Computed values

According to DFT-r2SCAN, CsNa2I3 (P-3m1) has an orientationally averaged effective hole mass (harmonic average) of 1.092 m_0.
According to r²SCAN + SOC, Ba3Zn2As4 (C2/m, monoclinic) (remark: The undoped crystal's own electrons and holes change the coefficient by 10 μV/K or more up to 10²⁰ per cm³ at 300 K, up to 10²⁰ at 600 K and up to 10²⁰ at 900 K, and the second set's often at heavier doping and lower temperature too. Those values, of which some even have their sign reversed, hang on the overlap, and on giving electrons and holes the same relaxation time. r2SCAN can close a real gap. HSE06 gives these bands no gap) has a relaxation-time-normalized electrical conductivity of the undoped crystal at room temperature of 12 ×10¹⁸ per Ω m s, a relaxation-time-normalized electrical conductivity of the undoped crystal at 600 K of 17 ×10¹⁸ per Ω m s and a relaxation-time-normalized electrical conductivity of the undoped crystal at 900 K of 20 ×10¹⁸ per Ω m s.
At the DFT-r2SCAN level, InAlAs2(110) with a Ga overlayer shows an interfacial energy of 0.516 J/m².
At the DFT-r2SCAN level, Zr3Co2Pd (P4/mmm, tetragonal) shows an average QTAIM atomic volume of Zr of 14.6 Å3, an average QTAIM atomic volume of Co of 18.6 Å3 and an average QTAIM atomic volume of Pd of 22.2 Å3.
At the r²SCAN+rVV10 level, the (112) surface plane of BeGeAs2 (I-42d, tetragonal) (remark: may be polar) shows a surface energy γ of 1.21 J/m².
At the DFT-r2SCAN level, CaMgSn5 (Cmmm, orthorhombic) shows a shortest Sn–Sn distance of 2.99 Å, a dNN(Ca–Sn) of 3.15 Å and a dNN(Mg–Sn) of 3.21 Å.
At the r²SCAN with HSE06 band edges level, a Mg vacancy (VMg) in double perovskite La2MgGeO6 (remark: further charges may be stable) shows a transition level (+4/+2) above Ev of 0.52 eV, a transition level (+4/+2) below Ec of 5.47 eV, a transition level (+2/-2) above Ev of 1.05 eV and a transition level (+2/-2) below Ec of 4.94 eV.
At the DFT-r2SCAN level, Fe2TlTe3 (Cmcm, orthorhombic) shows a calculated VBM–CBM gap of 0.00 eV.
At the RS-DDH level, LuScCu2O2Se2 (P4mm) (-1.5% uniaxial strain along [110]) shows a calculated minimum vertical band gap of 2.092 eV and a median energy of optical excitations of 6.079 eV.
According to r²SCAN+rVV10 shifted to the HSE06 gap, Ca6P2NBr3 (C2/m) has a calculated absorption edge offset above Eg of 0.30 eV, an energy at which direct absorption first reaches 10 per micrometre of 3.09 eV, a coefficient of direct absorption for 589 nm light of 0.00 per μm and a limiting efficiency of a 0.5-micrometre-thick solar cell based on the direct absorption spectrum of 6.5 %.
According to r²SCAN + SOC, n-type conduction in Rb3VO(CO3)(O2)2 (Cm, monoclinic) (remark: The electrons are so heavy that they may hop rather than move in bands, which the calculation assumes) has a maximum S²σ/τ at room temperature of 3.5 ×10¹⁰ W/(m K² s), a maximum S²σ/τ at 600 K of 2.5 ×10¹⁰ W/(m K² s) and a maximum S²σ/τ at 900 K of 1.8 ×10¹⁰ W/(m K² s).
At the DFT-r2SCAN level, the (01-15) surface of η-Hf3N2 (R-3m) shows a surface energy γ of 1.81 J/m².
According to r²SCAN+U, Co2Nb2O7 (C2/m, monoclinic) has an electron effective mass at 13° from the normal to the bc plane of 1.3 m_0 and an electron effective mass me* at 13° from c of 1.9 m_0.
At the r²SCAN + SOC level, strontium fluorosilicate (SrSiF6) (R-3m, rhombohedral) shows a spin-orbit-induced spin splitting in the valence band of 0.00 meV, a valence-band spin-splitting coefficient α of 0.00 eV Å, a spin-orbit-induced spin splitting in the conduction band of 0.00 meV and a CB spin-splitting coefficient α of 0.00 eV Å.
At the r²SCAN shifted to the HSE06 gap level, Li2HgPdF8 (Cmmm, orthorhombic) shows a n(0) of 1.70, a high-frequency dielectric constant ε∞ of 2.90, a refractive index n (λ = 589 nm) of 1.74, a birefringence in the long-wavelength limit of 0.107, a birefringence at 589 nm of 0.119 and a νd of 25.
At the r²SCAN+rVV10 level, a-Se38Ge31Sb31 (remark: a learned potential made the glass; its conductivities tend to be high) shows a Cahill minimum lattice thermal conductivity at room temperature of 0.32 W m-1 K-1, a high-T Cahill-Watson-Pohl minimum thermal conductivity of 0.33 W m-1 K-1, a speed of sound (longitudinal) of 2.63 km s⁻¹ and a transverse sound speed cT of 1.47 km s⁻¹.
According to a learned potential, quasi-harmonic to first order, on a structure that the potential relaxed and DFT didn't, aluminum oxide (Al2O3) (R-3c, rhombohedral) has a linear thermal expansion coefficient αc at room temperature calculated with a machine learning interatomic potential of 5.7 ×10⁻⁶ K⁻¹. In the lab, it shows a linear thermal expansion coefficient of 8 10⁻⁶/K (α, single crystal, along c, 298 to 573 K).
According to DFT-r2SCAN, Ti4VS8 (C2/m, monoclinic) has a formation energy of -1.56 eV/atom.
At the r²SCAN+U level, Rb2CoPdO4 (Amm2) shows an a-axis electron effective mass of 34 m_0.
According to DFT-r2SCAN, YFe2GeSi (I4mm) has a logarithmic volume derivative of the magnetic moment of 0.63 and a B of 120 GPa.
At the DFT-HSE06 level, the (100) surface plane of TlAgSe (Pnma, orthorhombic) (outermost layer a half layer of Tl, subsurface AgSe, AgSe and 2 Tl, from the bulk band edges) shows an E_vac − E_CBM of 3.16 eV.
At the DFT-PBEsol level, MgCN2 (P63/mmc) shows a frequency of the lowest Γ-point optical mode (negative values denote imaginary frequencies) of 31.54 cm-1, a direction-averaged optical dielectric constant of 3.419, a directionally averaged long-wavelength refractive index of 1.849 and an optical birefringence (extraordinary minus ordinary) of 0.554.
At the DFT-r2SCAN level, N in an interstitial position complexed with a substitutional S impurity at the O site (N_i–S_O) in monoclinic hafnia (remark: S_O–N_i(+1) can rearrange into a lower defect; S_O–N_i(-1) can rearrange into a lower defect; S_O–N_i can rearrange into a lower defect; a level of S_O–N_i may be missing) shows a transition level (+1/-1) above Ev of 2.33 eV.
According to r²SCAN with HSE06 band edges, Zn on K's site in KZn4P3 (R-3m) (in the growth that favours it most) has a charge-state +1 formation energy (EF at the VB maximum) of 0.34 eV and a charge-state -1 formation energy (EF at the VB maximum) of 1.89 eV.
At the r²SCAN + SOC level, n-type conduction in ZnSiP (C2/m, monoclinic) (remark: The undoped crystal's own electrons and holes change the coefficient by 10 μV/K or more up to 10¹⁹ per cm³ at 300 K, up to 10¹⁹ at 600 K and up to 10²⁰ at 900 K, and the second set's often at heavier doping and lower temperature too. Those values hang on the overlap, and on giving electrons and holes the same relaxation time. r2SCAN can close a real gap. HSE06 gives these bands a gap of 0.37 eV) shows a Seebeck coefficient α for a doping density of 1e+18/cm³ at room temperature of -21 uV/K, a Seebeck coefficient α for a doping density of 1e+19/cm³ at room temperature of -83 uV/K, a Seebeck coefficient α for a doping density of 1e+20/cm³ at room temperature of -53 uV/K and a Seebeck coefficient α for a doping density of 1e+21/cm³ at room temperature of -47 uV/K.
According to Meep, on r²SCAN with the gap of HSE06, BaPbLuTaO6 (R3, rhombohedral) (gap: HSE06, wavelength: 193, period: 100, width: 30, height: 150) has a wire-grid polarizer extinction ratio at 193 nm of 43.5 dB and a wire-grid transmittance T at λ = 193 nm of 17 %.
At the DFT-r2SCAN level, Ba5Ga3Al2Sn (P-6m2, hexagonal) shows an absorptive part of the interband relative permittivity at 0.5 eV of 12, an absorptive part of the interband relative permittivity at 0.75 eV of 14, an absorptive part of the interband relative permittivity at 1 eV of 19, an absorptive part of the interband relative permittivity at 1.25 eV of 26, an absorptive part of the interband relative permittivity at 1.5 eV of 25 and an absorptive part of the interband relative permittivity at 2 eV of 19.
At the DFT-r2SCAN level, LaPdSi3 (I4mm, tetragonal) shows a silicon 3p occupation number per atom of 2.7 and a silicon 3p band centre (filled states only, Fermi level at zero) of -3.90 eV.
According to DFT-HSE06, MgCd2ZnTe4 (I-4, tetragonal) has a calculated Eg^dir of 2.08 eV.
At the SevenNet-l3i5 (machine-learned potential) level, Ta3W2V (P4/mmm, tetragonal) shows a formation energy of -0.15 eV/atom.
According to r²SCAN+rVV10, CuNb4Te2Se6 (C2/m, monoclinic) has a ρ of 6.76 g/cm³.
According to r²SCAN+rVV10, Nb2F13 (P-1, triclinic) has an elastic tensor component C45 of 0.9 GPa, an elastic tensor component C46 of -1.9 GPa and an elastic tensor component C56 of -0.7 GPa.